{"compound": "GdPdP", "space_group": "P6₃/mmc", "method": "DFT-r2SCAN", "magnetisation [T]": 1.43, "spin polarisation at Fermi level [%]": 68}
{"compound": "Sc₂Zn", "space_group": "Pnma", "method": "DFT-HSE06", "calculated band gap [eV]": 0.00}
{"compound": "barium metatitanate", "space_group": "P2₁/m", "system": "holes", "method": "r2SCAN with spin–orbit coupling", "Seebeck coefficient at 300 K (doping 1e+18 per cm³) [μV/K]": 664, "Seebeck coefficient at 300 K (doping 1e+19 per cm³) [μV/K]": 466, "Seebeck coefficient at 300 K (doping 1e+20 per cm³) [μV/K]": 271, "Seebeck coefficient at 300 K (doping 1e+21 per cm³) [μV/K]": 107}
{"compound": "film of TiAl(101) on baddeleyite-type HfO₂(001)", "method": "r2SCAN+rVV10", "remark": "this method failed a lab check: a work of adhesion's change between two substrates", "work of separation [J/m²]": 1.86, "work of adhesion (at most twice the metal's surface energy) [J/m²]": 1.86, "contact angle [degrees]": 95.2}
{"compound": "MnPt12Cu3", "space_group": "P4/mmm", "method": "DFT-r2SCAN", "net moment [μB per atom]": 0.30}
{"compound": "Pb₃ZrTi₂O₉", "space_group": "Pmm2", "method": "DFT-r2SCAN", "elastic constant (C11) [GPa]": 220, "elastic constant (C12) [GPa]": 90.5, "elastic constant (C13) [GPa]": 78.5, "elastic constant (C22) [GPa]": 233, "elastic constant (C23) [GPa]": 77.0, "elastic constant (C33) [GPa]": 70.4}
{"compound": "RuNiCu", "space_group": "P4mm", "system": "cell parameters taken from CoNiCu", "method": "DFT-PBEsol", "density of states within about 0.2 eV of the Fermi level [states/eV per atom]": 1.063}
{"compound": "CaRhSb₂", "space_group": "P4/nmm", "method": "DFT-r2SCAN", "resistivity times mean free path along worst axis [×10⁻¹⁶ Ω m²]": 112, "spin polarisation of current [%]": -4}
{"compound": "Au₂InPd₂Sb", "space_group": "P-4m2", "method": "PET-OMAD-S (machine-learned potential)", "lowest optical phonon at the zone centre (negative if imaginary) [cm⁻¹]": 55.97}
{"compound": "MgS", "space_group": "F-43m", "system": "(100) surface, ending in half a plane of Mg over S, from the bulk band edges", "method": "DFT-r2SCAN", "surface ionization energy [eV]": 5.76}
{"compound": "Ba2Zr6BCl17", "space_group": "I4/m", "method": "r2SCAN+rVV10 shifted to the HSE06 gap", "refractive index at long wavelengths": 2.33, "electronic permittivity": 5.45, "refractive index at 589 nm": 2.29, "birefringence at long wavelengths": 0.052, "birefringence at 589 nm": 0.085, "onset of direct absorption at 1 per μm [eV]": 1.78}
{"compound": "Ca6PdAg", "space_group": "I4/mmm", "method": "DFT-r2SCAN", "electrons per atom (filled shells, Pd 4d)": 9.7, "band centre from the Fermi level (filled shells, Pd 4d) [eV]": -2.74, "electrons per atom (filled shells, Ag 4d)": 9.9, "band centre from the Fermi level (filled shells, Ag 4d) [eV]": -5.19}
{"compound": "BaMnP", "space_group": "P4/nmm", "system": "(100) surface, 3.8 Å film", "method": "PBEsol+SOC", "surface energy [J/m²]": 1.07}
{"compound": "Ti₃Fe", "space_group": "Immm", "method": "DFT-r2SCAN", "elastic constant (C11) [GPa]": 198, "elastic constant (C12) [GPa]": 66.1, "elastic constant (C13) [GPa]": 78.3, "elastic constant (C22) [GPa]": 214, "elastic constant (C23) [GPa]": 76.0, "elastic constant (C33) [GPa]": 236}
{"compound": "manganese(II) carbodiimide", "space_group": "P-6m2", "method": "OFR2", "largest spin moment on one atom [μB]": 4.338}
{"compound": "TcBr4", "space_group": "Pbca", "method": "r2SCAN+rVV10", "mean spins with what they induce (Tc) [μB]": 3}
{"compound": "Cu3Mg2SbO6", "space_group": "R-3c", "system": "at 300 K", "method": "DFT-r2SCAN", "lattice thermal conductivity within one 100 nm grain (a) [W/(m K)]": 7.1, "lattice thermal conductivity within one 100 nm grain (b) [W/(m K)]": 7.1, "lattice thermal conductivity within one 100 nm grain (c) [W/(m K)]": 10}
{"compound": "Ca₃AgO₄", "space_group": "Pm-3m", "method": "DFT-r2SCAN", "field gradient Vzz (Ag) [×10²¹ V/m²]": 0.00, "field gradient Vzz (Ca) [×10²¹ V/m²]": -0.27, "field gradient's asymmetry (Ca)": 0.00, "quadrupole coupling size (Ca) [MHz]": 0.266, "highest NQR line (Ca) [MHz]": 0.057}
{"compound": "AuIn₂", "space_group": "Fm-3m", "system": "-0.8% uniaxial deformation along [111]", "method": "DFT-PBEsol", "lowest optical phonon at the zone centre (negative if imaginary) [cm⁻¹]": 116.2}
{"compound": "Y2Mn3Si5", "space_group": "P4/mnc", "method": "DFT-r2SCAN", "states at the Fermi level [per eV per atom]": 0.41}
{"compound": "ZrInSn₂", "space_group": "P4/mmm", "method": "PET-OMAD-S (machine-learned potential)", "lowest optical phonon at the zone centre (negative if imaginary) [cm⁻¹]": 74.17}
{"compound": "Li₂Ba₂US₅", "space_group": "C2/m", "method": "DFT-r2SCAN", "electron mass (along b) [m_e]": 3.2}
{"compound": "Cu₂MgSiSe₂S₂", "space_group": "Fmm2", "method": "r2SCAN with spin–orbit coupling", "undoped Seebeck coefficient with scattering by density of states (900 K) [μV/K]": -903}
{"compound": "Cs₃InBi₂", "space_group": "Ibam", "method": "r2SCAN+rVV10", "elastic constant (C44) [GPa]": 3.7, "elastic constant (C55) [GPa]": 8.2, "elastic constant (C66) [GPa]": 4.9}
{"compound": "Mg₂ZnO₃", "space_group": "Cc", "method": "DFT-r2SCAN", "bulk modulus [GPa]": 133}
{"compound": "YHf₂Ga₄", "space_group": "I4/mmm", "method": "DFT-r2SCAN", "unscreened plasma energy of free electrons [eV]": 4.16, "least unscreened plasma energy over polarisations [eV]": 3.61, "lowest plasmon [eV]": 14.85, "sunlight absorbed by an opaque piece [%]": 46, "daylight through a 10 nm film [%]": 27, "width of hyperbolic range [eV]": 0.00}
{"compound": "Ag2BeGeSe4", "space_group": "I-4", "system": "Sb on Ge's site", "method": "r2SCAN with HSE06 band edges", "emission width at 300 K (hole capture at charge 0) [eV]": 0.29}
{"compound": "NaSr₄B₃N₆", "space_group": "Im-3m", "method": "HSE06+BSE", "binding energy of the lowest direct exciton [eV]": 0.663, "refractive index at 589 nm with excitons": 2.113}
{"compound": "Ag₄Mg₂F₉", "space_group": "C2/c", "method": "DFT-r2SCAN", "calculated band gap [eV]": 0.00}
{"compound": "I-42d MgSiAs2(100) on I-42d MgGeP2(100), fit 2", "method": "r2SCAN+rVV10 with HSE06 band edges", "remark": "not checked against measurements", "valence offset (film less substrate) [eV]": 0.32, "conduction offset (film less substrate) [eV]": 0.00}
{"compound": "TiTa4Nb3", "space_group": "Pmmm", "method": "DFT-r2SCAN", "states at the Fermi level [per eV per atom]": 1.31}
{"compound": "ZnH4C4O4", "space_group": "C2", "method": "DFT-r2SCAN", "elastic constant (C44) [GPa]": 12.6, "elastic constant (C55) [GPa]": 20.6, "elastic constant (C66) [GPa]": 21.8, "elastic constant (C15) [GPa]": 22.4, "elastic constant (C25) [GPa]": 2.9, "elastic constant (C35) [GPa]": 16.0}